With r²SCAN shifted to the HSE06 gap, we obtain for RaZn(CO3)F2 (P63/m) a long-wavelength limit of the optical refractive index n∞ of 1.65, a high-frequency dielectric constant ε∞ of 2.73, an index of refraction n for 589 nm light of 1.66, a double refraction at long wavelengths of 0.091, an optical birefringence at 589 nm of 0.096 and an Abbe's number of 76. Calculations on Hf2RuRh (Fm-3m) with SCAN (remark: doubtful) yield an average Fermi velocity of 4.383 10⁵ m/s.